First-principles data

crystal  symmetry  functional  result
N$_4$PtSi$_4$Zn  P4$_2$/mcm  hybrid DFT (HSE06)  computed smallest direct gap 2.475 eV
AsSbSnZn  R3m  HSE06 with spin–orbit coupling  undoped Seebeck coefficient (a, 300 K) 134 μV/K; undoped Seebeck coefficient (a, 600 K) 3 μV/K; undoped Seebeck coefficient (a, 900 K) -24 μV/K; undoped Seebeck coefficient (c, 300 K) -478 μV/K; undoped Seebeck coefficient (c, 600 K) -314 μV/K; undoped Seebeck coefficient (c, 900 K) -252 μV/K